Simulation summary

Ir₂V₃Ta₃ [R32, No. 155] by r²SCAN => quadrupole coupling size (V) 1.01 MHz, highest NQR line (V) 0.217 MHz
Ir₄Sr₃Ge₄ [I4̄3m, No. 217] by r²SCAN => mean Bader basin volume (Sr) 18.6 Å³, mean Bader basin volume (Ir) 23.9 Å³, mean Bader basin volume (Ge) 19.5 Å³
TaTiSTe₃ [P3m1, No. 156] by r²SCAN => density of states within about 0.2 eV of the Fermi level 0.612 states/eV per atom
PuRb₂Cl₅ [Pnma, No. 62] by r2SCAN+rVV10 => elastic constant (C11) 30.6 GPa, elastic constant (C12) 16.6 GPa, elastic constant (C13) 11.9 GPa, elastic constant (C22) 48.0 GPa, elastic constant (C23) 20.4 GPa, elastic constant (C33) 32.9 GPa
HoSm₂Tl₃Te₆ [C2/m, No. 12] by HSE (remark: 4f levels left out) => calculated band gap 0.93 eV
PdSnAs [P21/c] by r2SCAN+rVV10 => formation energy -0.36 eV/atom
Co₃MoHf₂ [P6₃/mmc, No. 194] by r²SCAN => mean Bader basin volume (Hf) 14.0 Å³, mean Bader basin volume (Mo) 17.5 Å³, mean Bader basin volume (Co) 14.3 Å³
Zn₂SeS [P4̄m2, No. 115] by r2SCANh => calculated band gap 2.79 eV
GeSiTe₃ [R3̄, No. 148] by HSE => volume 37.6 Å³/atom
Zr5GaSn3 [P63/mcm] by r²SCAN => formation energy -0.72 eV/atom
CaC2O2N2 [R3c] by r²SCAN => volume 11.0 Å³/atom
Fr2Fe3S4 [Ibam], 57Fe Mössbauer spectrum by r2SCAN+rVV10 => mean isomer shift against α-iron 0.54 mm/s
V2MnFeIr2Al2 [P-4m2] by r²SCAN => elastic constant (C11) 397 GPa, elastic constant (C12) 122 GPa, elastic constant (C13) 163 GPa, elastic constant (C33) 368 GPa, elastic constant (C44) 138 GPa, elastic constant (C66) 94.0 GPa
MoWScO₆ [P3̄1c, No. 163] by r2SCAN+U => mean phonon frequency (Sc) 282 cm-1, mean phonon frequency (W) 190 cm-1, mean phonon frequency (Mo) 212 cm-1, mean phonon frequency (O) 462 cm-1
Ba2PdO3 [Immm] by r²SCAN => calculated least direct gap 0.81 eV
ThCr2Si2-type BaCo2As2 [I4/mmm] by r²SCAN => density 6.81 g/cm³, energy above competing phases -16 meV/atom, cohesive energy 4.08 eV/atom, states at Fermi level 0.59 per eV per atom
TaVO₄ [F222, No. 22] by AM05 (remark: not the ground state) => magnetic moment 0.00 μB/atom
PbGe2Br6 [C2/m] by r²SCAN => r2SCAN gap without the coupling 2.51 eV
VYO₃ [Pnma, No. 62], O 1s by r2SCAN+U => binding energy from the valence band top 529.87 eV
TaSr₆O₈ [Fm3̄m, No. 225], neutral Sr vacancy, Sr-rich by r²SCAN => unrelaxed formation energy 1.93 eV, change of net moment -1.9 μB
1L molybdenum disulfide contacted by tin(100) by r2SCAN+rVV10 with HSE06 band edges (remark: this method failed a lab check: a barrier's change between two contacts, against spectra) => electron barrier 0.43 eV, hole barrier 1.648 eV
RhLa₂N₃ [Immm, No. 71] by r²SCAN => shear modulus 82.9 GPa, Young's modulus 212 GPa, Poisson ratio 0.28, density 7.58 g/cm³, hydrostatic bulk modulus 151 GPa, universal anisotropy index 0.46
CuAg₃ [P4/mmm, No. 123] by HSE03 => density of states within about 0.2 eV of the Fermi level 0.234 states/eV per atom
Y₆As₂PSb₃ [C2/m, No. 12] by MACE-MPA-0 (machine-learned potential) (remark: without LO-TO splitting) => highest zone-center phonon 231 cm-1